Simulation summary

We ran r²SCAN+rVV10 on C13H18N2O3 (P21) and found that its formation energy from the elements is -0.16 eV atom⁻¹. When SnSbSe3 (R3m) is calculated with r²SCAN+rVV10, the formation energy from the elements is -0.32 eV atom⁻¹. We ran DFT-r2SCAN on Sn on Hf's site next to interstitial Cu in monoclinic HfO2 (P21/c) and found that its metastable transition level ε(1+/0) measured from the VBM is 3.50 eV, its metastable transition level ε(0/1−) measured from the VBM is 3.29 eV and its metastable transition level ε(1−/2−) measured from the VBM is 4.57 eV. When Tl2DyGaI6 (R3) is calculated with r²SCAN+rVV10, the effective mass of electrons is 1.20 m_0. When a N-for-O substitution in SrSeO3 (P21/m) (2e site at (0.83, 0.25, 0.89), most favorable growth conditions for the defect) is calculated with r²SCAN with HSE06 band edges, the formation energy (E_F = E_g/2) is 3.33 eV. We ran DFT-r2SCAN on Pt3Sn4 (C2/m) and found that its number of electrons in occupied 5d states per Pt atom is 9.0, its occupied Pt 5d band centre relative to E_F is -3.75 eV, its number of electrons in occupied 5s states per Sn atom is 1.5, its occupied Sn 5s band centre relative to E_F is -7.50 eV, its number of electrons in occupied 5p states per Sn atom is 2.5 and its occupied Sn 5p band centre relative to E_F is -3.76 eV. When MgNiPtAl (F-43m) is calculated with DFT-r2SCAN, the density of states at the Fermi energy including spin-orbit interaction is 0.47 per eV per atom and the E_coh with spin-orbit coupling is 4.46 eV atom⁻¹. When orthorhombic CsPbBr3 (Pnma) (on the r2SCAN+rVV10 structure) is calculated with B3LYP, the calculated E_g is 3.08 eV. When Ac2Rh2I (P-6m2) is calculated with r²SCAN+rVV10, the number of electrons in occupied 6d states per Ac atom is 2.0, the occupied Ac 6d band centre relative to E_F is -2.75 eV, the number of electrons in occupied 5f states per Ac atom is 0.3, the occupied Ac 5f band centre relative to E_F is -2.86 eV, the number of electrons in occupied 4d states per Rh atom is 8.2 and the occupied Rh 4d band centre relative to E_F is -2.65 eV. When C6H6CdINO3 (P-1) is calculated with r²SCAN+rVV10, the first-neighbor distance r(H–I) is 2.60 Å. We ran DFT-PBEsol on Cd4HgS3Te2 (R3m) (+6.75% shear strain between [11-20] and [1-100]) (remark: doubtful: differences from other cells or methods may come from unequal k-meshes, smearings or other settings; without LO-TO splitting) and found that its maximum zone-center phonon frequency (no LO-TO splitting) is 285 1/cm. When As substituting for Ni (site 2 of 3) in Ba6Ni5O15 (R32) (1 in 5) is calculated with SCAN+rVV10, the calculated largest gap near E_F is 0.740 eV and the calculated E_gap (HOMO-LUMO) is 0.000 eV. We ran a learned potential (on structures that it relaxed and DFT didn't) on Mg8Mn3O11 (R-3m) (ion: Cu, by: interstitial, directions: 1) and found that its ML-potential diffusion barrier for interstitial copper along the most favourable path is 0.057 eV. When SrAlGeF (P4/nmm) (evaluated at temperature T = 600 K) is calculated with DFT-r2SCAN (remark: metallic, and in good metals electrons carry most of the heat; the lattice part leaves out scattering by electrons, so may be too high), the κ_ph is 3.1 W/mK, the lattice thermal conductivity without isotope scattering is 3.1 W/mK, the polycrystalline lattice thermal conductivity (100 nm grain size) is 2.5 W/mK, the phononic thermal diffusivity is 1.5 mm²/s, the heat capacity at constant volume (C_v) is 2.05 MJ/(m³ K) and the mode-heat-capacity-weighted average anharmonic linewidth as a percentage of frequency is 3.4. We ran DFT-r2SCAN on Au2Zn7 (P-3m1) and found that its unscreened Drude plasma frequency ħω_p is 8.24 eV, its minimum unscreened plasma energy over polarizations is 7.80 eV, its lowest plasmon energy ħω_pl is 13.00 eV, its plasmonic figure of merit −ε′/ε″ at 633 nm is 0.74, its solar absorptance of an opaque sample is 22 % and its luminous transmittance of a 10 nm thick film is 14 %. When Y2VO4(PO4) (I-4m2) is calculated with DFT-r2SCAN (remark: signs depend on the cell's orientation), the electro-optic coefficient r13 is -1.02 pm/V and the electro-optic coefficient r51 is -0.58 pm/V.